Sulfur-site fluorine in sulvanite-type Cu₃S₄Ta was studied in r2SCAN with HSE06 band edges, where its number of unpaired electrons in the +1 charge state equals 0.00, its number of unpaired electrons in the 0 charge state equals 1 and its number of unpaired electrons in the -1 charge state equals 0.00.
BaMgAgZn2 (Imm2) was studied in DFT (r2SCAN), where its interband part of Im ε(ω) at a photon energy of 0.5 eV equals 83, its interband part of Im ε(ω) at a photon energy of 0.75 eV equals 53, its interband part of Im ε(ω) at a photon energy of 1 eV equals 40, its interband part of Im ε(ω) at a photon energy of 1.25 eV equals 28, its interband part of Im ε(ω) at a photon energy of 1.5 eV equals 21 and its interband part of Im ε(ω) at a photon energy of 2 eV equals 7.7.
Within DFT (r2SCAN), GeORhU (P4/nmm) is found to have a magnetic moment per atom of 0.64 μB/atom.
Ge₆S₂Se₃Te (P1) was studied in AM05, where its calculated direct gap Eg,dir equals 0.191 eV.
Pb₆S₅ (C2/m) was studied in HSE06+SOC, where its undoped conductivity σ divided by scattering time τ at 300 K equals 30 ×10¹⁸ per Ω m s, its undoped conductivity σ divided by scattering time τ at 600 K equals 38 ×10¹⁸ per Ω m s and its undoped conductivity σ divided by scattering time τ at 900 K equals 48 ×10¹⁸ per Ω m s.
AgIrNSr₂ (P4/mmm) was studied in DFT (r2SCAN), where its bulk modulus B0 equals 75 GPa.
calcite-type BInO₃ (-2% uniaxial strain along [1-100]) was studied in DFT (r2SCAN), where its me* equals 0.45 m₀.
Within r2SCAN+rVV10, Co(0001) on a LaPO₄(001) substrate (remark: this method failed a lab check: a work of adhesion's change between two substrates) is found to have a separation work of 0.88 J/m2, an effective work of adhesion min(W_sep, 2γ_metal) of 0.88 J/m2 and a wetting angle of 131 deg.
Within hybrid DFT (HSE06), PaRb₂Te₆Y₂ (C2/m) is found to have a calculated VBM–CBM gap of 2.01 eV.
Within hybrid DFT (HSE06), InNb₃O₉ (P2₁) is found to have a calculated Eg (direct) of 4.42 eV and a calculated band-gap energy (incl. SOC) of 4.29 eV.
Within DFT (r2SCAN), As₃Cd₂PSi₂ (C2) is found to have a mean energy of the filled arsenic 4p states measured from the valence band edge of -2.71 eV, a phosphorus 3p occupation number per atom of 4.1 and a mean energy of the filled phosphorus 3p states measured from the valence band edge of -3.09 eV.
Within r2SCAN+rVV10, Bi₂In₆Sn (Amm2) is found to have a normalized first moment of the occupied Sn 5p projected density of states about EF of -3.20 eV, a bismuth 6s occupation number per atom of 1.7, a normalized first moment of the occupied Bi 6s projected density of states about EF of -10.77 eV, a bismuth 6p occupation number per atom of 3.1 and a normalized first moment of the occupied Bi 6p projected density of states about EF of -2.90 eV.
Within r2SCAN+rVV10, Cl₃HRb₄ (Cmmm) is found to have an E_f of -1.77 eV per atom.
Within DFT (r2SCAN), RuGa deposited on β-Ga₂O₃(100) is found to have an interfacial energy σ of 0.87 J/m2.
Ge₂In₃O₁₄Sr₃Ta (P321) was studied in WC, where its calculated direct gap Eg,dir equals 2.814 eV.
Within r2SCAN+rVV10, Ag(001) on a tungsten carbide-structured TaN(101̄0) substrate is found to have a separation work of 1.39 J/m2, an effective work of adhesion min(W_sep, 2γ_metal) of 1.39 J/m2, a wetting angle of 85.6 deg and a vertical distance across the interface of 2.24 Å.
Within GAM, AlGa₂N₃Ti₆ (C2/m) (remark: doubtful: it includes the strain energy of another functional's geometry) is found to have an E_f of -0.81 eV per atom.
YCo2NiB (P4/mmm) was studied in DFT (r2SCAN), where its boron 2p occupation number per atom equals 2.9 and its normalized first moment of the occupied B 2p projected density of states about EF equals -4.14 eV.
amorphous Ge28In18Se54 was studied in r2SCAN with HSE06's shift (remark: a learned potential made the glass; this method failed a lab check: Tauc gap, between like materials), where its calculated Tauc gap equals 0.750 eV.
Within r2SCANh, AsGe₆S₂₆Si₆ (P1) is found to have a calculated band-gap energy (incl. SOC) of 1.38 eV, a ρ of 2.76 g/cm³ and an energy above the convex hull of competing phases of 41 meV/atom.
Si₂Sr (P4₂/mmc) was studied in DFT (r2SCAN), where its shear modulus G equals 38 GPa and its Young's modulus equals 93 GPa.
Li₂NiPb₂PdSc₂ (P4̄m2) was studied in r2SCAN shifted to the HSE06 gap+SOC, where its calculated optical absorption onset relative to Eg equals 0.49 eV, its direct absorption edge (α = 10 μm⁻¹) equals 1.01 eV, its linear absorption coefficient (direct transitions, 589 nm) equals 52 per μm and its ideal solar cell efficiency η (thickness L = 0.5 μm, direct absorption) equals 4.8 %.
Ag₃AuCd₂O₈ (P1̄) (-1.2% biaxial strain in the (010) plane) was studied in hybrid DFT (HSE06), where its calculated direct gap Eg,dir equals 2.118 eV.
Pd₂Pt₂S₃Se (P4̄m2) was studied in DFT (r2SCAN), where its E_f equals -0.47 eV per atom.
Al₂BiLaO₆ (Imm2) was studied in DFT (r2SCAN), where its average ħω_LO equals 59 meV.
Within hybrid DFT (HSE06), F₂MgSr (R3̄m) is found to have an electronic DOS in a window of about ±0.2 eV centered on the Fermi energy of 0.234 states/eV per atom, an average vF of 6.338 10⁵ m/s, a C11 of 35.03 GPa, a C12 of 53.36 GPa, a C13 of 29.72 GPa and a C33 of 86.65 GPa.
Within DFT (r2SCAN), RuSi (Pnma) is found to have a D(EF) of 0.64 per eV per atom.
Ta2Si on InAlP2(001) was studied in r2SCAN with HSE06 band edges (remark: this method failed its lab check), where its n-type Schottky barrier equals 1.01 eV and its p-type Schottky barrier equals 1.22 eV.
ZnHfBi (P4/nmm) was studied in PET-OMat-S (machine-learned potential), where its C44 equals 26.69 GPa, its Poisson's ratio (Voigt–Reuss–Hill average) equals 0.346, its vL (polycrystal) equals 2.951 km/s, its polycrystalline shear wave velocity equals 1.431 km/s and its Debye temperature (elastic) equals 169.1 K.
Within DFT (r2SCAN), the (10-14) surface of Zr2CN (R-3m) is found to have a surface energy per unit area of 1.60 J/m2.
Within DFT (PBEsol), Ge5C3 (I-42m) is found to have a bulk modulus B0 of 141 GPa.
In₀.₃₁₂₅Ga₀.₆₈₇₅As₀.₂₅Sb₀.₇₅/In₀.₅₆₂₅Al₀.₄₃₇₅As₀.₄₃₇₅Sb₀.₅₆₂₅ grown on GaSb(001) was studied in HSE06+SOC, where its CBO (In₀.₅₆₂₅Al₀.₄₃₇₅As₀.₄₃₇₅Sb₀.₅₆₂₅ − In₀.₃₁₂₅Ga₀.₆₈₇₅As₀.₂₅Sb₀.₇₅) equals 0.276 eV, its VBO (In₀.₃₁₂₅Ga₀.₆₈₇₅As₀.₂₅Sb₀.₇₅ − In₀.₅₆₂₅Al₀.₄₃₇₅As₀.₄₃₇₅Sb₀.₅₆₂₅) equals 0.285 eV, its calculated band gap Eg of In₀.₃₁₂₅Ga₀.₆₈₇₅As₀.₂₅Sb₀.₇₅ equals 0.313 eV and its calculated band gap Eg of In₀.₅₆₂₅Al₀.₄₃₇₅As₀.₄₃₇₅Sb₀.₅₆₂₅ equals 0.874 eV.